Ta4Co2N in Fd-3m / PBEsol+DMFT at 600 K with a fixed double counting, paramagnetic / energy gap from paramagnetic DMFT 0.0 eV / mass renormalisation factor within DMFT 1.3 / Sommerfeld parameter γ per f.u. in dynamical mean-field theory (DMFT) 42.1 mJ/(mol K²) / largest instantaneous local magnetic moment along one axis from DMFT 1.49 μB / largest PM-state long-lived site magnetic moment along one axis calculated with DMFT 0.4 μB
hcp Re in P63/mmc / DFT (r2SCAN) / lowest zone-centre optic mode frequency (negative when imaginary) 32.98 cm⁻¹
La₃Po₄ in #220 / r2SCAN+rVV10 / volume 34.6 Å³ per atom
S₂W, nanosheet, bilayer, parallel stacking, S over W / rev-vdW-DF2 / interlayer binding energy of the bilayer 0.347 J/m2